Calculated properties

* Ruddlesden–Popper Sr3Ti2O7 in I4/mmm, interstitial H: r2SCAN with HSE06 band edges (+/-) thermodynamic transition level above the valence band edge 3.27 eV, (+/-) thermodynamic transition level below the conduction band edge 0.16 eV
* YVO4 in I41/amd, interstitial H: r2SCAN with HSE06 band edges (+/0) thermodynamic transition level above the valence band edge 3.52 eV, (+/0) thermodynamic transition level below the conduction band edge 0.97 eV
* NaS₂ in I-42d, As(S), atomic position 16e: 0.12, 0.65, 0.65: HSE (+/0) thermodynamic transition level above the valence band edge 0.88 eV, (+/0) thermodynamic transition level below the conduction band edge 2.21 eV, (0/-) thermodynamic transition level above the valence band edge 1.78 eV, (0/-) thermodynamic transition level below the conduction band edge 1.31 eV
* HgGa₄P₄Se in R3m, P(Se): DD-RSH-CAM (+/-) thermodynamic transition level above the valence band edge 0.38 eV, (+/-) thermodynamic transition level below the conduction band edge 1.37 eV